- BeF2 [R-3m]: r2SCAN+rVV10 cell volume (hexagonal axes, 108 atoms) 2097 Å³
- L10 IrNb: BEEF-vdW cell volume (Z = 1) 32.28 Å³
- Al3Ag5 [C2/m]: r2SCAN cell volume (Z = 2) 263.5 Å³
- Mo2Hf [P6_3/mmc]: r2SCAN cell volume (Z = 8) 429.4 Å³, volume per atom 17.89 Å³
- MnK2Cl5Br [I4mm]: HSE06 cell volume 494.1 Å³, number of atoms in the cell 18
- Li2ZnSnSe4 [I-4]: r2SCAN+rVV10 cell volume (16 atoms) 389.4 Å³, volume per atom 24.34 Å³
- ZnAs2 [Pna21]: r2SCAN+D4 cell volume (12 atoms) 276.4 Å³, volume per atom 23.03 Å³
- ThTlF5 [P2_1/c]: r2SCAN cell volume (Z = 4) 461.4 Å³
- CdGd2S4 [Fd-3m]: r2SCAN+rVV10 cell volume (56 atoms) 1441 Å³
- FrBa2F5 [I4/mmm]: PBEsol cell volume 359.9 Å³, number of atoms in the cell 16, volume per atom 22.50 Å³
- NbNBr [Pmn2_1]: LDA cell volume 119.8 Å³, number of formula units Z 2
- HfCdAg2Se2Te2 [Fmm2]: r2SCAN+D3(BJ) cell volume (Z = 4) 963.1 Å³, volume per atom 30.10 Å³